PET-OMat-S (machine-learned potential) predicts that Ti4CrCu3 (P4/mmm) has an atomic volume of 14.4 Å³ per atom.
DFT-r2SCAN gives Mg2In (P-62m) an optical dielectric constant (real part, 633 nm) of -32 and an imaginary relative permittivity (2nk) at 633 nm of 35.
DFT-PBEsol gives Ta2GaC MAX phase (P63/mmc) a phonon contribution to the basal-plane electrical resistivity at 300 K of 13.76 micro-ohm cm, a phonon-induced electrical resistivity in the c direction at 300 K of 42.52 micro-ohm cm, a total EPC strength λ of 0.385 and an electron mean free path λ (300 K) of 7.693 nm.
DFT (LDA) gives La6In2NO (Fm-3m) (on the lattice of La6Al2NO) (remark: doubtful) a density of electronic states g(E) within roughly 0.2 eV on either side of the Fermi level of 0.527 states/eV per atom.